Computed values

PtIrW2 (No. 123) by DFT (LDA) (remark: doubtful) -> DOS near EF (about ±0.2 eV) 0.515 states/eV per atom, ⟨vF⟩ 5.337 10⁵ m/s
VCr2AlB4 (Pmmm) by DFT-HSE06 -> DOS near EF (about ±0.2 eV) 0.240 states/eV per atom, Voigt–Reuss–Hill shear modulus 221.3 GPa, polycrystalline Young's modulus (Hill) 522.6 GPa, Hill-averaged Poisson ratio 0.181, longitudinal sound speed in the polycrystalline material 10.20 km s⁻¹, transverse elastic wave velocity in the polycrystal 6.369 km s⁻¹
InZn2Nb (No. 123) by optB88-vdW -> DOS near EF (about ±0.2 eV) 0.248 states/eV per atom, ⟨vF⟩ 6.417 10⁵ m/s
Co2Lu2LaB2O3 (No. 139) by SOGGA -> DOS near EF (about ±0.2 eV) 0.291 states/eV per atom
NiAgHf2 (No. 38) by DFT-r2SCAN -> DOS near EF (about ±0.2 eV) 1.007 states/eV per atom, ⟨vF⟩ 2.433 10⁵ m/s, Drude plasma energy ħω_p averaged over directions 3.388 eV, direction-averaged ρλ 12.40 10⁻¹⁶ Ω m²
GaFe2Y2 (No. 71) by DFT-PBEsol -> DOS near EF (about ±0.2 eV) 0.915 states/eV per atom, spin polarization near EF -14.68 %, Voigt–Reuss–Hill shear modulus 37.26 GPa, polycrystalline Young's modulus (Hill) 98.98 GPa, largest on-site spin moment 1.120 μ_B, Hill-averaged Poisson ratio 0.328
InPt2Y, film, in (010) orientation,, slab thickness of about 9 Å, indexed in the ordered cell, In atoms nearest the surface replaced with Al by DFT-PBEsol -> DOS near EF (about ±0.2 eV) 0.489 states/eV per atom
Hf2ScN (No. 65) by DFT-PBEsol -> DOS near EF (about ±0.2 eV) 0.684 states/eV per atom, ⟨vF⟩ 3.657 10⁵ m/s, Voigt–Reuss–Hill shear modulus 53.30 GPa, polycrystalline Young's modulus (Hill) 139.7 GPa, Drude plasma energy ħω_p averaged over directions 4.174 eV, direction-averaged ρλ 11.99 10⁻¹⁶ Ω m²